First-principles data

At the r²SCAN level, CdMgSSe (space group Pmn21, #31) shows a cell volume (8 atoms) of 206.0 Å³.

At the vdW-DF level, AgScO2 (space group I41/amd, #141) shows a cell volume (Z = 4) of 213.6 Å³.

At the LDA level, ZnTe shows a cell volume (Z = 4) of 213.1 Å³.

At the r²SCAN level, TcCoIn (space group I4mm) shows a cell volume (Z = 2) of 88.86 Å³.

At the PET-OMat-S (machine-learned potential) level, Cr3N (space group P6322, #182) shows a cell volume of 80.62 Å³ and a number of atoms in the cell of 8.

According to r2SCAN+rVV10, Tl3Ge3S2 (space group P-3m1, #164) has a cell volume (Z = 2) of 433.1 Å³.

At the r2SCAN+rVV10 level, Rh2Si3Te3 (space group Pc, #7) shows a cell volume of 675.2 Å³ and a number of atoms in the cell of 32.

At the r²SCAN level, Ag5CrF8 (space group Pnnm, #58) shows a cell volume (28 atoms) of 404.9 Å³.

At the r²SCAN level, EuNpO4 (space group R-3m, #166) shows a cell volume (hexagonal axes) of 235.8 Å³ and a number of atoms in the cell of 18.

According to r²SCAN, Li5GeP3 (space group P21/c, #14) has a cell volume (36 atoms) of 573.1 Å³.

According to r²SCAN, SrO2 (space group Pna21, #33) has a cell volume (Z = 4) of 176.6 Å³.

At the r²SCAN level, RbSc3Ru2Sn (space group I4/mmm, #139) shows a cell volume of 671.2 Å³ and a number of formula units Z of 4.

At the r2SCAN+U level, AlTi3O8 (space group P-1, #2) shows a cell volume (24 atoms) of 267.4 Å³.

According to r2SCAN+rVV10, Ba2Ga2Se (space group R-3m) has a cell volume (hexagonal axes, Z = 6) of 940.2 Å³.

According to r²SCAN, MgPbF6 (space group Fm-3m) has a cell volume of 525.2 Å³, a number of formula units Z of 4 and a volume per atom of 16.41 Å³.

At the r²SCAN level, HfV4 (space group C2/m, #12) (remark: doubtful: it relaxed to a cell whose proportions differ from the given one's by over 8%) shows a cell volume (10 atoms) of 150.5 Å³ and a volume per atom of 15.05 Å³.

At the HSE06 level, TaNi2Si2 (space group Fmmm, #69) shows a cell volume (20 atoms) of 252.0 Å³.

At the vdW-DF3-opt2 level, PdPt (space group R-3m, #166) shows a cell volume (hexagonal axes) of 181.3 Å³ and a number of formula units Z of 6.

According to PBEsol, Fe2NiB (space group I-4, #82) has a cell volume of 292.4 Å³ and a number of atoms in the cell of 32.

According to PBE, TaWO4 (space group Cmmm, #65) has a cell volume of 139.9 Å³, a number of formula units Z of 2 and a volume per atom of 11.66 Å³.

According to r2SCAN+rVV10, YbYI5 (space group P-3, #147) has a cell volume of 1719 Å³ and a number of atoms in the cell of 42.

At the EAM (force field) level, Zr2Pd3NiAl2 (space group P3m1, #156) shows a cell volume of 142.7 Å³ and a number of atoms in the cell of 8.

At the r2SCAN+rVV10 level, Sn3HfS3Se5 (space group P3m1, #156) shows a cell volume (12 atoms) of 298.7 Å³.

At the PBEsol level, BaGaAlS4 (space group P4/nbm, #125) shows a cell volume of 348.3 Å³, a number of formula units Z of 2 and a volume per atom of 24.88 Å³.